Computed values

Hf3C2O (C2/m)
functional: r2SCAN
bulk elastic modulus: 231 GPa